First-principles data

We ran r2SCAN on the barium chromium selenide Ba3Cr2Se6 in R-3c (remark: without scattering by spins) and found that its r2SCAN phonon thermal conductivity in the a direction at 300 K from Boltzmann transport theory is 1.13 W/mK, its lattice thermal conductivity along the b axis at 300 K (BTE, r2SCAN) is 1.13 W/mK, its lattice contribution to the c-axis thermal conductivity at 300 K from Boltzmann transport theory at the r2SCAN level is 1.51 W/mK, its κL (avg., isotopically pure, 300 K, r2SCAN-BTE) is 1.27 W/mK and its phonon thermal conductivity κph in the direction where it is highest, from the Boltzmann equation with r2SCAN at 300 K is 1.51 W/mK. We ran r2SCAN on CdSnAsP in I212121 and found that its r2SCAN phonon thermal conductivity in the a direction at 300 K from Boltzmann transport theory is 11.10 W/mK, its lattice thermal conductivity along the b axis at 300 K (BTE, r2SCAN) is 11.62 W/mK, its lattice contribution to the c-axis thermal conductivity at 300 K from Boltzmann transport theory at the r2SCAN level is 11.20 W/mK, its phonon mean free path at which the normalized cumulative κL reaches 0.5 (BTE with r2SCAN, T = 300 K) is 354.3 nm, its κL (avg., isotopically pure, 300 K, r2SCAN-BTE) is 11.53 W/mK and its four-phonon scattering fraction for heat-carrying modes at 300 K from the Boltzmann transport equation with r2SCAN is 18.0 %. When CuIn3P2S2 in P-4m2 is calculated with r2SCAN+rVV10, the r2SCAN phonon thermal conductivity in the a direction at 300 K from Boltzmann transport theory is 9.85 W/mK, the lattice thermal conductivity along the b axis at 300 K (BTE, r2SCAN) is 9.85 W/mK, the lattice contribution to the c-axis thermal conductivity at 300 K from Boltzmann transport theory at the r2SCAN level is 7.50 W/mK, the phonon mean free path at which the normalized cumulative κL reaches 0.5 (BTE with r2SCAN, T = 300 K) is 151.9 nm, the κL (avg., isotopically pure, 300 K, r2SCAN-BTE) is 9.10 W/mK and the four-phonon scattering fraction for heat-carrying modes at 300 K from the Boltzmann transport equation with r2SCAN is 18.9 %. When ilmenite-type magnesium metastannate is calculated with r2SCAN, the r2SCAN phonon thermal conductivity in the a direction at 300 K from Boltzmann transport theory is 14.07 W/mK, the lattice thermal conductivity along the b axis at 300 K (BTE, r2SCAN) is 14.07 W/mK, the lattice contribution to the c-axis thermal conductivity at 300 K from Boltzmann transport theory at the r2SCAN level is 13.11 W/mK, the phonon mean free path at which the normalized cumulative κL reaches 0.5 (BTE with r2SCAN, T = 300 K) is 93.8 nm, the κL (avg., isotopically pure, 300 K, r2SCAN-BTE) is 14.08 W/mK and the four-phonon scattering fraction for heat-carrying modes at 300 K from the Boltzmann transport equation with r2SCAN is 3.0 %. Experiment gives MgSnO3 (phase not stated) a thermal conductivity of 0.0808 W/(cm K) (321.7 K, bulk density 5.18 g/cm3, water absorption 0.26%) and a thermal conductivity of 0.0761 W/(cm K) (317.3 K, bulk density 5.18 g/cm3, water absorption 0.26%).